Simulation summary

DFT-PBEsol run on In2AlGaS4 (space group Cm), +1% (010) biaxial strain finished: lowest q = 0 optical phonon frequency ν_opt (minus sign if imaginary) = 22.64 cm-1, mean clamped-ion dielectric constant = 9.124, direction-averaged n(0) = 3.021
DFT-r2SCAN run on amorphous Si0.73La0.27OxNy (N/(N+O) = 0.38) (remark: a learned potential made the glass) finished: formation energy per atom = -2.384 eV/atom
r2SCAN-L run on Ge3SiC2 (space group Cm), under 2.5 GPa finished: DOS near EF (about ±0.2 eV) = 0.060 states/eV per atom
r2SCAN+rVV10 with HSE06 band edges run on SrMg2Bi2 (space group P-3m1), La_{Sr}, at the chemical potential limit most favorable to the defect finished: formation energy at the VBM for charge state +1 = -0.76 eV, formation energy at the VBM for charge state 0 = 0.36 eV
DFT-PBEsol run on AgAu5Sn2 (space group I4/mmm) finished: formation energy = -0.05 eV/atom
DFT-r2SCAN run on La5Ir2Au2 (space group Cmce) finished: plasma energy = 2.34 eV, √⟨v_F²⟩ = 2.39 ×10⁵ m/s, ρ0 × λ = 24.3 ×10⁻¹⁶ Ω m², minimum plasma frequency = 1.98 eV, largest intraband plasma frequency = 2.65 eV, ρ0λ along the best axis = 20.9 ×10⁻¹⁶ Ω m²
r2SCANh run on Cu2HgSiS4 (space group I-42m) finished: theoretical minimum direct band gap = 1.403 eV
DFT-r2SCAN run on BaAt2O7H2 (space group C2/c) finished: formation energy relative to the convex hull = 21 meV atom⁻¹, crystal density = 6.31 g/cc, DFT+SOC formation energy = -0.983 eV/atom
r2SCAN+D3(BJ) run on In5GaP2Sb4 (space group Pmm2), Mg_{In} (site 4 of 5), 1 of 10 replaced (remark: doubtful: it includes the strain energy of another functional's geometry) finished: substitutional energy = 0.09 eV
DFT-r2SCAN run on BaPd2Au (space group R-3m) finished: formation energy = -0.57 eV/atom
r2SCAN shifted to the HSE06 gap run on Ba2In2O5 (space group Pmm2) finished: theoretical absorption onset energy minus bandgap = 1.02 eV, absorption threshold for vertical transitions at α = 10 μm⁻¹ = 3.37 eV, α_direct at λ = 589 nm = 0.00 per μm, limiting efficiency of a 0.5-micrometre-thick solar cell based on the direct absorption spectrum = 7.2 %
DFT-r2SCAN run on ScPt5Al (space group P4/mmm) finished: mean net atomic charge of Sc from Bader analysis = 1.72 e, mean net atomic charge of Pt from Bader analysis = -0.79 e, mean net atomic charge of Al from Bader analysis = 2.23 e
r2SCAN with spin–orbit coupling run on Bi3InS6 (space group R3m), hole transport (remark: The undoped crystal's own electrons and holes change the coefficient by 10 μV/K or more up to 10¹⁸ per cm³ at 600 K and up to 10¹⁹ at 900 K, and the second set's often at heavier doping and lower temperature too. Those values, of which some even have their sign reversed, hang on the gap, and on giving electrons and holes the same relaxation time. r2SCAN usually makes a gap too narrow. HSE06 gives these bands a gap of 0.81 eV) finished: Seebeck coefficient at 600 K and a carrier concentration of 1e+18 cm⁻³ = 507 μV K⁻¹, Seebeck coefficient at 600 K and a carrier concentration of 1e+19 cm⁻³ = 379 μV K⁻¹, Seebeck coefficient at 600 K and a carrier concentration of 1e+20 cm⁻³ = 199 μV K⁻¹, Seebeck coefficient at 600 K and a carrier concentration of 1e+21 cm⁻³ = 114 μV K⁻¹
HSE06 with spin–orbit coupling run on Sr3MoO6 (space group P21/c), hole transport (remark: The holes are so heavy that they may hop rather than move in bands, which the calculation assumes) finished: Seebeck coefficient at 300 K and a carrier concentration of 1e+18 cm⁻³ = 773 μV K⁻¹, Seebeck coefficient at 300 K and a carrier concentration of 1e+19 cm⁻³ = 574 μV K⁻¹, Seebeck coefficient at 300 K and a carrier concentration of 1e+20 cm⁻³ = 376 μV K⁻¹, Seebeck coefficient at 300 K and a carrier concentration of 1e+21 cm⁻³ = 178 μV K⁻¹
DFT-PBEsol run on YRh4Ge2 (space group Pnma) finished: λe-ph = 0.27, proportion of the total e-ph coupling strength λ carried by the three lowest-lying branches = 13 %, superconducting Tc = 0.00 K, Tc^aniso = 0.00 K, electronic heat capacity coefficient renormalised by electron-phonon coupling = 8.2 mJ/(K² mol of formula units), Fermi-level density of states g(EF) summed over spin = 0.39 per eV per atom
DFT-r2SCAN run on Fe2VS4 (space group Cm) finished: electron m* (∥ b) = 0.56 m₀, electron effective mass m* along a direction tilted 10° from the reciprocal axis a* = 11 m₀, effective electron mass at 10° to the c direction = 15 m₀